Formula & Space group & Method & Result \\
\hline
monoclinic BiGeTe$_3$ & P2$_1$/m & r2SCAN+rVV10 & density of states at the Fermi level with spin-orbit coupling 0.35 per eV per atom \\
orthorhombic CuHfIr & Cmcm & r²SCAN & density of states at the Fermi level with spin-orbit coupling 0.59 per eV per atom; atomisation energy per atom including spin-orbit effects 6.11 eV atom⁻¹ \\
SmAuSb2 & P4/nmm & r2SCAN+rVV10 & density of states at the Fermi level with spin-orbit coupling 0.30 per eV per atom \\
LaRh6SiSb3 & P-6m2 & r²SCAN & density of states at the Fermi level with spin-orbit coupling 0.57 per eV per atom \\
orthorhombic BaGaPt$_3$Si & Cmcm & r²SCAN & density of states at the Fermi level with spin-orbit coupling 0.31 per eV per atom \\
orthorhombic BiInZr$_6$ & Amm2 & r²SCAN & density of states at the Fermi level with spin-orbit coupling 0.68 per eV per atom \\
RuRhPt2 & I-4m2 & r²SCAN & density of states at the Fermi level with spin-orbit coupling 1.07 per eV per atom; atomisation energy per atom including spin-orbit effects 5.42 eV atom⁻¹ \\
tetragonal O$_6$SbSr$_2$Zn & I4/m & r²SCAN & density of states at the Fermi level with spin-orbit coupling 0.55 per eV per atom \\
orthorhombic AuFe$_3$Pd$_4$ & Pmma & r²SCAN & density of states at the Fermi level with spin-orbit coupling 0.55 per eV per atom \\
orthorhombic Pd$_5$PtSn$_2$ & Pbam & r²SCAN & density of states at the Fermi level with spin-orbit coupling 0.24 per eV per atom \\
rhombohedral AsSc$_8$Se$_3$Te$_4$ & R$\bar{3}$m & r²SCAN & density of states at the Fermi level with spin-orbit coupling 0.48 per eV per atom \\
monoclinic Au$_3$SbSn & P2$_1$/m & r2SCAN+rVV10 & density of states at the Fermi level with spin-orbit coupling 0.29 per eV per atom \\
monoclinic Au$_2$BiCaSb & P2$_1$/m & r2SCAN+rVV10 & density of states at the Fermi level with spin-orbit coupling 0.18 per eV per atom \\
tetragonal BaGaPd$_2$Sn & P4/nmm & r²SCAN & density of states at the Fermi level with spin-orbit coupling 0.62 per eV per atom \\
orthorhombic Au$_2$Bi$_2$Mg$_5$ & Cmce & r²SCAN & density of states at the Fermi level with spin-orbit coupling 0.33 per eV per atom \\
Nb2RuPt6 & C2/m & r²SCAN & density of states at the Fermi level with spin-orbit coupling 0.56 per eV per atom; atomisation energy per atom including spin-orbit effects 6.08 eV atom⁻¹ \\
orthorhombic Pt$_3$Si & - & r²SCAN & density of states at the Fermi level with spin-orbit coupling 0.21 per eV per atom; atomisation energy per atom including spin-orbit effects 5.51 eV atom⁻¹ \\
tetragonal Co$_3$Ir$_{12}$Ru & P4/mmm & r²SCAN & density of states at the Fermi level with spin-orbit coupling 0.82 per eV per atom; atomisation energy per atom including spin-orbit effects 6.04 eV atom⁻¹ \\
orthorhombic Ba$_3$Pt$_4$Sb$_4$ & Immm & r2SCAN+rVV10 & density of states at the Fermi level with spin-orbit coupling 0.36 per eV per atom \\
tetragonal MgNiPt$_2$Ti$_2$Zn$_2$ & P$\bar{4}$m2 & r²SCAN & density of states at the Fermi level with spin-orbit coupling 0.28 per eV per atom; atomisation energy per atom including spin-orbit effects 4.19 eV atom⁻¹ \\
tetragonal Co$_2$Fe$_2$Ga$_2$IrNi & P$\bar{4}$m2 & r²SCAN & density of states at the Fermi level with spin-orbit coupling 0.35 per eV per atom \\
Mn2AuGa & P4/mmm & r²SCAN & density of states at the Fermi level with spin-orbit coupling 0.37 per eV per atom \\
tetragonal AuIrNb$_2$ & P4/mmm & r²SCAN & density of states at the Fermi level with spin-orbit coupling 0.65 per eV per atom \\
orthorhombic IrLa$_2$PdSi$_4$ & Amm2 & r²SCAN & density of states at the Fermi level with spin-orbit coupling 0.43 per eV per atom \\